First-principles data

crystal & space group & case & functional & remark & result \\
\hline
(20-3)-oriented Sr$_{2}$PtZn$_{3}$ surface & Cm & - & r2SCAN & - & specific surface energy 0.8 J/m² \\
Zn$_{4}$B$_{6}$O$_{12}$Te & I-43m & - & r2SCAN & signs depend on the cell's orientation & ionic Pockels tensor component r$_{41}$^ion 0.54 pm/V \\
Sr$_{4}$Au$_{3}$Sn & Pmm2 & - & r2SCAN & - & DOS at the Fermi level (SOC included) 0.66 per eV per atom \\
Ag2BeSnSe4 & I-4 & - & HSE06 & - & calculated smallest direct gap 1.43 eV; calculated band gap including spin-orbit coupling 1.37 eV; calculated direct gap E$_{g}$,dir with spin-orbit coupling included 1.37 eV \\
amorphous Si55Sr23P22 oxide & - & - & r2SCAN with HSE06's shift & a learned potential made the glass & calculated Tauc gap 6.900 eV; refractive index at a wavelength of 633 nm 1.547 \\
(10-1)-oriented NaCuO$_{2}$ surface & C2/m & - & r2SCAN+U & - & specific surface energy 0.3 J/m² \\
AgInTeS & Cc & - & r2SCAN+rVV10 and r2SCAN & - & maximum longitudinal piezoelectric coefficient e$_{33}$* 0.27 C m⁻²; largest longitudinal piezoelectric modulus d 6.4 pC/N; maximum piezoelectric strain constant in shear 13.5 pC/N; absolute value of the hydrostatic piezoelectric charge coefficient 1.1 pC/N; maximum longitudinal piezoelectric voltage coefficient g$_{33}$* 61.6 mV m/N; maximum thickness-mode electromechanical coupling coefficient k_t² 0.9 % \\
Zr$_{8}$C$_{4}$O$_{3}$ & C2/m & N interstitial & r2SCAN & with one O atom pushed out of its site, with the framework broken & N–host binding energy for a single guest atom 3.83 eV \\
vanadium pentoxide (001) [P2$_{1}$/m] grown on cadmium selenide (10-10) [P6$_{3}$mc] & - & - & r2SCAN+rVV10 with HSE06 band edges & - & valence band offset E$_{v}$(V$_{2}$O$_{5}$) − E$_{v}$(CdSe) -2.31 eV; conduction band offset E$_{c}$(V$_{2}$O$_{5}$) − E$_{c}$(CdSe) -0.93 eV \\
Ta$_{2}$Ir$_{5}$Si & P4/mbm & no spin & r2SCAN & - & formation enthalpy -0.6 eV atom⁻¹ \\
Fe$_{4}$GaAl$_{3}$ & Pmmm & - & r2SCAN+DMFT at 600 K with a fixed double counting & - & relative change in resistivity for a tenfold reduction in the assumed scattering rate 20 %; S²σ (paramagnetic, DMFT, T = 600 K) 0.2 μW/(cm K²); paramagnetic DMFT electronic thermal conductivity at 600 K 14.4 W m⁻¹ K⁻¹ \\
Y$_{2}$OTe$_{2}$ & C2/m & - & HSE06 & - & calculated VBM–CBM gap 0.8 eV \\